First-principles data

With revPBE, we obtain for half-Heusler MnPtSb a magnetic moment of 4.05 μB/formula unit. Calculations on InBi (indium bismuthide) (No. 129) with r2SCAN+rVV10 yield a magnetic moment of 0.00 μB/formula unit. With LAK, we obtain for Ba1 O3 V1 (No. 221) (remark: doubtful) a magnetic moment of 1.00 μB/formula unit. With r2SCAN meta-GGA, we obtain for LiYMn2Si2 (P4mm) a magnetic moment of 0.00 μB/formula unit. With DFT (PBEsol), we obtain for Ba4Al2O7 (P63/mmc) a magnetic moment of 0.00 μB/formula unit. With r2SCAN+rVV10, we obtain for Be2 N2 Sr1 (No. 164) a magnetic moment of 0.00 μB/formula unit. With r2SCAN meta-GGA, we obtain for As2 Pt1 Sr2 (No. 71) a magnetic moment of 0.00 μB/formula unit. Calculations on LiCl (lithium chloride) (No. 129) with optB86b-vdW yield a magnetic moment of 0.00 μB/formula unit. With r2SCAN+rVV10, we obtain for O5 U1 V1 (No. 57) (remark: the magnetic order is undecided) a magnetic moment of 0.00 μB/formula unit. Calculations on Cu2 Ge1 S1 Se2 (No. 44) with r2SCAN meta-GGA yield a magnetic moment of 0.00 μB/formula unit. With r2SCAN meta-GGA, we obtain for Ba3Sn3Bi4 (P21/m) a magnetic moment of 0.00 μB/formula unit. Calculations on S4 Se4 Sn3 V1 (No. 164) with PBE+D3(BJ) (remark: another spin order may be lower) yield a magnetic moment of 1.06 μB/formula unit. Calculations on Co1 Cr3 Ga2 (No. 123) with BEEF-vdW yield a magnetic moment of 2.53 μB/formula unit. Calculations on Cs2 Cu3 O3 Tl1 (No. 82) with r2SCAN+U yield a magnetic moment of 0.00 μB/formula unit. Calculations on Fe4 Mn1 (No. 12) with DFT (PBEsol) (remark: another spin order may be lower) yield a magnetic moment of 9.25 μB/formula unit. With r2SCAN meta-GGA, we obtain for MgRh2Pb (Fm-3m) a magnetic moment of 0.00 μB/formula unit. With PBEsol+D3, we obtain for CeAg2In Heusler compound (remark: other calculations of this phase find no net moment) a magnetic moment of 0.62 μB/formula unit. Calculations on h-barium titanate with HSE06 hybrid DFT yield a magnetic moment of 0.00 μB/formula unit. With r2SCAN+rVV10, we obtain for NaLi2Ba3Ag2Po2Te6 (Cmm2) a magnetic moment of 0.00 μB/formula unit. With LMBJ, we obtain for Cs2MnF4 (I4/mmm) (remark: not the ground state) a magnetic moment of 5.00 μB/formula unit. With r2SCAN meta-GGA, we obtain for Ge1 Rh2 V1 (No. 139) a magnetic moment of 1.42 μB/formula unit. Calculations on CdCoC2O6 (R-3) with DFT (PBE) (remark: another spin order may be lower) yield a magnetic moment of 3.0 μB/formula unit. Calculations on C14H34CuN4O18S2 (P-1) with r2SCAN+rVV10 yield a magnetic moment of 1.00 μB/formula unit. Calculations on U2N2Te (I4/mmm) with DFT-LDA yield a magnetic moment of 3.97 μB/formula unit.